Simulation summary

formula & symmetry & theory & result \\
\hline
W2NbB2 & P4/mbm & r²SCAN & unit cell volume 118.5 Å³; number of formula units Z 2 \\
BiO₂Y₂ & I4/mmm & GGA-PBEsol & unit cell volume (Z = 2) 196.3 Å³; volume per atom 19.63 Å³ \\
La₇Mo₇O₃₀ & R3 & r2SCAN+U & unit cell volume (hexagonal axes, 132 atoms) 1744 Å³ \\
chalcopyrite AgGaS₂ & - & DFT-LDA & unit cell volume 330.3 Å³; number of atoms in the cell 16 \\
BaEr2NiO5 & Immm & rigid-ion Morse (force field) & unit cell volume (18 atoms) 247.0 Å³ \\
ordered In₀.₈Al₀.₂P & Imm2 & GGA-PBE & unit cell volume (20 atoms) 503.7 Å³; volume per atom 25.18 Å³ \\
cubic H₂Pr & - & B3LYP & unit cell volume (12 atoms) 175.9 Å³ \\
Pu₂Rb₂Se₆U & C2/m & r2SCAN+rVV10 & unit cell volume 746.0 Å³; number of formula units Z 2; volume per atom 33.91 Å³ \\
Fe₃Ir & Immm & r²SCAN & unit cell volume 101.6 Å³; number of atoms in the cell 8 \\
C₆H₆IP & P2₁/m & rVV10 & unit cell volume 367.6 Å³; number of formula units Z 2 \\
ordered In₀.₆Al₀.₄As₀.₄Sb₀.₆ & R3m & HSE & unit cell volume (hexagonal axes, 30 atoms) 898.9 Å³ \\
(POCl3)(Cl2) & Pc & r2SCAN+D4 & unit cell volume (14 atoms) 378.7 Å³ \\
GeMg₂O₄ & Fd3̄m & r²SCAN & unit cell volume (Z = 8) 560.6 Å³ \\
NiCuAl3 & P3m1 & r²SCAN & unit cell volume (Z = 1) 69.95 Å³ \\
Zn3Ti2O7 & Cmc21 & r²SCAN & unit cell volume (Z = 4) 488.6 Å³ \\
IrV₃Zr₂ & P6₃/mmc & PET-OMAD-S (machine-learned potential) & unit cell volume (Z = 2) 191.3 Å³; volume per atom 15.94 Å³ \\
Hf₂Nb₃Ti₂ & R3̄m & r²SCAN & unit cell volume (hexagonal axes, Z = 3) 401.1 Å³; volume per atom 19.10 Å³ \\
Sr3Ag7Sb4 & C2/m & r²SCAN & unit cell volume (28 atoms) 682.4 Å³; volume per atom 24.37 Å³ \\
Be₂Li₂O₄Zn & Cm & r²SCAN & unit cell volume 188.6 Å³; number of formula units Z 2 \\
ordered Sc₀.₆In₀.₄N & R3̄m & DFT-LDA & unit cell volume (hexagonal axes, 30 atoms) 342.1 Å³; volume per atom 11.40 Å³ \\
AlB₂Ga₂P₅ & Cm & PET-OMat-S (machine-learned potential) & unit cell volume (20 atoms) 335.6 Å³ \\
post-perovskite GeMgO₃ & - & SevenNet-0 (machine-learned potential) & unit cell volume 188.5 Å³; number of atoms in the cell 20 \\
NTa₃Zn₂ & P4₁32 & r²SCAN & unit cell volume (24 atoms) 335.5 Å³; volume per atom 13.98 Å³ \\
La₂P₃Rh₄ & P6̄2m & r²SCAN & unit cell volume (36 atoms) 627.8 Å³; volume per atom 17.44 Å³ \\